Task: estimate the WC result for MgCdZnS3 (No. 156).
Answer: cell volume V (6 atoms) 135.0 Å³ and volume per atom 22.50 Å³

Q: What does DFT (PBEsol) give for titanium dioxide (No. 154)?
A: The cell volume is 177.3 Å³, the number of formula units Z is 3 and the volume per atom is 19.70 Å³.

Task: estimate the PET-MAD-S 1.6 (machine-learned potential) result for SrPb4Se4S (Immm).
Answer: unit cell volume 584.4 Å³ and number of formula units Z 2

Q: What does r2SCAN+rVV10 give for CdZnInSbTe2 (No. 9)?
A: The cell volume is 779.3 Å³ and the number of atoms in the cell is 24.

Q: What does B3LYP give for lithium metagermanate (No. 36)?
A: The unit cell volume is 259.7 Å³, the number of atoms in the cell is 24 and the volume per atom is 10.82 Å³.

Q: What does rev-vdW-DF2 give for Zr4Ni3PdBi4 (No. 42)?
A: The conventional cell volume is 1089 Å³ and the number of atoms in the cell is 48.

Q: What does DFT (PBE) give for TaNbN2 (No. 156)?
A: The unit cell volume is 52.76 Å³ and the number of formula units Z is 1.

Task: estimate the DFT (r2SCAN) result for VRu2Si (No. 131).
Answer: unit cell volume 206.2 Å³, number of formula units Z 4 and volume per atom 12.89 Å³

Q: What does hybrid DFT (HSE06) give for Fr2HfH6 (P-3m1)?
A: The volume of the unit cell is 190.5 Å³, the number of atoms in the cell is 9 and the volume per atom is 21.17 Å³.

Q: What does DFT (r2SCAN) give for M-type GdTaO4 (C2/c)?
A: The volume of the unit cell is 303.4 Å³, the number of formula units Z is 4 and the volume per atom is 12.64 Å³.

Q: What does DFT (r2SCAN) give for TlV3O8 (P21/m)?
A: The volume of the unit cell is 327.8 Å³ and the number of atoms in the cell is 24.

Q: What does PET-OMAD-S (machine-learned potential) give for BeTe (F-43m)?
A: The volume of the unit cell (8 atoms) is 177.1 Å³.